According to r2SCAN, Ca5ZnIn4 in P4/mmm, no. 123 has a resistivity–mean free path product along the worst axis of 15.0 ×10⁻¹⁶ Ω m². According to PET-MAD-S 1.6 (machine-learned potential), cubic Hf3N4 in I-43d (+1.5% uniaxial strain along [110]) has a min. optical phonon freq. at Γ (imag. as negative) of 82.09 cm⁻¹. According to r2SCAN+rVV10, Y2Se2S in C2/m, no. 12 has a calculated Eg^dir of 2.07 eV. At the r2SCAN level, CaAu2 in Fd-3m, no. 227 shows a density ρ of 11.32 g cm⁻³, a cohesive energy (E_coh) of 3.60 eV/atom and an electronic density of states at the Fermi level N(EF) of 0.485 per eV per atom. According to r2SCAN, Ra2ScO3F in I4mm, no. 107 (for T = 300 K) has a median mean free path of heat carriers of 43 nm, a median heat-carrier speed of 2.1 km s⁻¹ and a median τ of heat-carrying phonons of 17 ps. According to r2SCAN, Cu3Ag in P21/m, no. 11 has an imaginary part of the interband dielectric function at 3 eV of 6.1 and an imaginary part of the interband dielectric function at 5 eV of 5.0. At the r2SCAN level, monocelsian (barium aluminum silicate) (for T = 600 K) shows a lattice thermal conductivity along the a axis of 1.6 W m-1 K-1, a κL,b of 1.4 W m-1 K-1 and a LTC along the c-axis of 1.5 W m-1 K-1. According to r2SCAN, the (010) surface of Sr3MgGe2 in Ibam (ending in Sr over Ge, from the bulk band edges) has an E_vac − E_CBM of 1.7 eV.